Simulation summary

Calculations on lead pyrophosphate (Pb2P2O7) [P-1, No. 2] with r2SCAN shifted to the HSE06 gap yield a n(589 nm) at 45° from c of 1.91, a n (λ = 589 nm, E at 20° to b) of 1.91 and a refractive index at 589 nm in a direction 44° from the a axis of 1.93.

Calculations on KVPS5 [C2/m, No. 12] with r2SCAN+rVV10 shifted to the HSE06 gap yield a refractive index at 589 nm in a direction 36° from the a axis of 2.44, a n(589 nm) at 45° from c of 2.54 and a n (E ∥ b, λ = 589 nm) of 2.63.

With r2SCAN+rVV10 shifted to the HSE06 gap, we obtain for AuSeBr [Pnma, No. 62] a refractive index n along [100] at λ = 589 nm of 4.59, a n (E ∥ b, λ = 589 nm) of 4.81 and a RI at 589 nm (along c) of 4.42.

Calculations on TbYGeBr2 [P3m1, No. 156] with r2SCAN+rVV10 shifted to the HSE06 gap yield a refractive index at 589 nm (E ⊥ c) of 2.22 and a RI at 589 nm (along c) of 3.16.

Calculations on Tl3SmSb2Se6 [C2/m, No. 12] with r2SCAN+rVV10 shifted to the HSE06 gap yield a refractive index at 589 nm in a direction 44° from the a axis of 4.95, a n (E ∥ b, λ = 589 nm) of 5.04 and a n(589 nm) at 26° from c of 5.08.

Calculations on CaCo(AsO4)F [C2/c, No. 15] with r2SCAN+U shifted to the HSE06 gap yield a refractive index at 589 nm normal to the ab plane of 1.77, a refractive index n along [100] at λ = 589 nm of 1.78 and a n (E ∥ b, λ = 589 nm) of 1.81.

With r2SCAN+U shifted to the HSE06 gap, we obtain for Ni3OF5 [P2/m, No. 10] a refractive index at 589 nm in a direction 44° from the a axis of 1.61, a n (E ∥ b, λ = 589 nm) of 1.78 and a n(589 nm) at 45° from c of 1.88.

With r2SCAN+rVV10 shifted to the HSE06 gap, we obtain for CsTlSnSe2 [C2/m, No. 12] a refractive index at 589 nm in a direction 21° from the a axis of 2.76, a n(589 nm) at 57° from c of 2.82 and a n (E ∥ b, λ = 589 nm) of 2.86.

Calculations on RhP3O9 [Cc, No. 9] with r2SCAN shifted to the HSE06 gap yield a refractive index at 589 nm in a direction 51° from the a axis of 1.74, a n (E ∥ b, λ = 589 nm) of 1.75 and a n(589 nm) at 15° from c of 1.80.

Calculations on CsTbS2 [P6_3/mmc, No. 194] with r2SCAN+rVV10 shifted to the HSE06 gap yield a refractive index at 589 nm (E ⊥ c) of 2.30 and a RI at 589 nm (along c) of 2.23.

Calculations on SrAu2S2 [I41/amd] with r2SCAN+rVV10 shifted to the HSE06 gap yield a refractive index at 589 nm (E ⊥ c) of 2.81 and a RI at 589 nm (along c) of 2.82.

Calculations on PmO(OH) [P21/m] with r2SCAN shifted to the HSE06 gap yield a refractive index at 589 nm normal to the ab plane of 1.85, a n (E ∥ b, λ = 589 nm) of 1.90 and a refractive index n along [100] at λ = 589 nm of 1.91.

Calculations on Rb2KCdH5 [I4/mcm, No. 140] with r2SCAN shifted to the HSE06 gap yield a refractive index at 589 nm (E ⊥ c) of 1.74 and a RI at 589 nm (along c) of 1.76.

With r2SCAN shifted to the HSE06 gap, we obtain for SrLuSi4N7 [P6_3mc, No. 186] a refractive index at 589 nm (E ⊥ c) of 2.16 and a RI at 589 nm (along c) of 2.18.

Calculations on Sr3GaSb3 [Cmce, No. 64] with r2SCAN+rVV10 shifted to the HSE06 gap yield a refractive index n along [100] at λ = 589 nm of 4.02, a n (E ∥ b, λ = 589 nm) of 3.83 and a RI at 589 nm (along c) of 3.64.

Calculations on K4AcPu3O12 [I4/mmm, No. 139] with r2SCAN shifted to the HSE06 gap yield a refractive index at 589 nm (E ⊥ c) of 2.23 and a RI at 589 nm (along c) of 2.24.

With r2SCAN shifted to the HSE06 gap, we obtain for Tl2PdPt3S6 [P-3m1, No. 164] a refractive index at 589 nm (E ⊥ c) of 2.68 and a RI at 589 nm (along c) of 2.71.

Calculations on TlAgThSe3 [Cmcm, No. 63] with r2SCAN+rVV10 shifted to the HSE06 gap yield a refractive index n along [100] at λ = 589 nm of 3.21, a n (E ∥ b, λ = 589 nm) of 3.06 and a RI at 589 nm (along c) of 3.11.

With r2SCAN shifted to the HSE06 gap, we obtain for NaYW2O8 [I-4, No. 82] a refractive index at 589 nm (E ⊥ c) of 2.07 and a RI at 589 nm (along c) of 2.01.

With r2SCAN shifted to the HSE06 gap, we obtain for Bi6AmO12 [R-3, No. 148] a refractive index at 589 nm (E ⊥ c) of 1.95 and a RI at 589 nm (along c) of 2.98.

Calculations on CaCrSi2O6 [C2/c, No. 15] with r2SCAN+U shifted to the HSE06 gap yield a n(589 nm) at 33° from c of 1.71, a n (E ∥ b, λ = 589 nm) of 1.73 and a refractive index at 589 nm in a direction 49° from the a axis of 1.76.

Calculations on Na3SmSc2Te6 [C2/m, No. 12] with r2SCAN+rVV10 shifted to the HSE06 gap yield a refractive index at 589 nm normal to the ab plane of 2.85, a n (E ∥ b, λ = 589 nm) of 3.43 and a refractive index n along [100] at λ = 589 nm of 3.44.

With r2SCAN+rVV10 shifted to the HSE06 gap, we obtain for CeS3 [Cmcm] a refractive index n along [100] at λ = 589 nm of 3.09, a n (E ∥ b, λ = 589 nm) of 2.78 and a RI at 589 nm (along c) of 3.85.

Calculations on Ca2LaFe3O8 [Pmc21] with r2SCAN+U shifted to the HSE06 gap yield a refractive index n along [100] at λ = 589 nm of 2.19, a n (E ∥ b, λ = 589 nm) of 2.18 and a RI at 589 nm (along c) of 2.17.